formula & space group & functional & result \\
\hline
TaTi3Ge2Si6 & C2, no. 5 & PET-OMat-S (machine-learned potential) & unit-cell volume 354.3 Å³; number of formula units Z 2; volume per atom 14.76 Å³ \\
Na4HCl2Br & P2/m, no. 10 & PET-OMAD-S+D3(BJ) (machine-learned potential) & unit-cell volume 165.3 Å³; number of formula units Z 1 \\